DFT results

We ran r2SCAN on Mo2RuB2 [Pnnm] and found that its Mo 4d electron count per atom (filled states) is 5.1, its occupied Mo 4d band center relative to the Fermi level is -3.61 eV, its Ru 4d electron count per atom (filled states) is 7.1, its occupied Ru 4d band center relative to the Fermi level is -3.46 eV, its B 2p electron count per atom (filled states) is 2.4 and its occupied B 2p band center relative to the Fermi level is -5.19 eV.
When Na2Sn(OH)6 [R-3] is calculated with r2SCAN+rVV10, the H 1s electron count per atom (filled states) is 0.3 and the occupied H 1s band center relative to the valence band maximum is -4.86 eV.
We ran r2SCAN on Y12Pd6In [Im-3] and found that its In 5p electron count per atom (filled states) is 2.8 and its occupied In 5p band center relative to the Fermi level is -1.49 eV.
When Sc2RhAl [P4/mmm] is calculated with r2SCAN, the Sc 3d electron count per atom (filled states) is 1.9, the occupied Sc 3d band center relative to the Fermi level is -2.08 eV, the Rh 4d electron count per atom (filled states) is 8.4, the occupied Rh 4d band center relative to the Fermi level is -2.65 eV, the Al 3p electron count per atom (filled states) is 2.5 and the occupied Al 3p band center relative to the Fermi level is -2.47 eV.
We ran r2SCAN on MnCo6As4 [P-6m2] and found that its Mn 3d electron count per atom (filled states) is 5.4, its occupied Mn 3d band center relative to the Fermi level is -3.77 eV, its Co 3d electron count per atom (filled states) is 8.0, its occupied Co 3d band center relative to the Fermi level is -2.09 eV, its As 4s electron count per atom (filled states) is 1.6 and its occupied As 4s band center relative to the Fermi level is -12.67 eV.
We ran r2SCAN on Y3GeS2 [Immm] and found that its Y 4d electron count per atom (filled states) is 2.0, its Ge 4s electron count per atom (filled states) is 1.3, its occupied Ge 4s band center relative to the Fermi level is -8.59 eV, its Ge 4p electron count per atom (filled states) is 3.3, its occupied Ge 4p band center relative to the Fermi level is -2.07 eV and its S 3p electron count per atom (filled states) is 4.7.
When Ir2B [Fdd2] is calculated with r2SCAN, the Ir 5d electron count per atom (filled states) is 7.8, the occupied Ir 5d band center relative to the Fermi level is -3.67 eV, the B 2p electron count per atom (filled states) is 2.6 and the occupied B 2p band center relative to the Fermi level is -5.54 eV.
We ran r2SCAN+U on starovaite (KCu5V3O13) and found that its K 3p electron count per atom (filled states) is 6.0, its occupied K 3p band center relative to the valence band maximum is -11.36 eV, its Cu 3d electron count per atom (filled states) is 9.2, its occupied Cu 3d band center relative to the valence band maximum is -3.31 eV, its V 3d electron count per atom (filled states) is 2.9 and its occupied V 3d band center relative to the valence band maximum is -3.42 eV.
When MnPdAuIn [F-43m] is calculated with r2SCAN, the Mn 3d electron count per atom (filled states) is 5.4, the occupied Mn 3d band center relative to the Fermi level is -3.53 eV, the Pd 4d electron count per atom (filled states) is 9.4, the occupied Pd 4d band center relative to the Fermi level is -3.11 eV, the Au 5d electron count per atom (filled states) is 9.6 and the occupied Au 5d band center relative to the Fermi level is -5.33 eV.
When SnAs2Te4 [R-3m] is calculated with r2SCAN+rVV10, the Sn 5s electron count per atom (filled states) is 1.8, the occupied Sn 5s band center relative to the valence band maximum is -6.40 eV, the Sn 5p electron count per atom (filled states) is 2.0, the occupied Sn 5p band center relative to the valence band maximum is -4.19 eV, the As 4s electron count per atom (filled states) is 1.9 and the occupied As 4s band center relative to the valence band maximum is -11.02 eV.
When C5H7Cl2N5O [Pnma] is calculated with r2SCAN+rVV10, the N 2p electron count per atom (filled states) is 3.5, the occupied N 2p band center relative to the valence band maximum is -6.18 eV, the Cl 3p electron count per atom (filled states) is 5.7 and the occupied Cl 3p band center relative to the valence band maximum is -0.90 eV.
When KBiCdCl6 [P-31c] is calculated with r2SCAN+rVV10, the K 3p electron count per atom (filled states) is 6.0, the occupied K 3p band center relative to the valence band maximum is -11.32 eV, the Bi 6s electron count per atom (filled states) is 2.0, the occupied Bi 6s band center relative to the valence band maximum is -8.58 eV, the Bi 6p electron count per atom (filled states) is 1.8 and the Cd 4d electron count per atom (filled states) is 10.